At the r2SCAN+rVV10 shifted to the HSE06 gap level, NaTlTiCl6 (P312) shows a refractive index at 589 nm (across c) of 2.10 and a refractive index at 589 nm (along c) of 2.15.
At the GGA-PBEsol level, wolframite-type GaTaO4 (P2/c) shows a mean electron mass of 0.90 electron masses.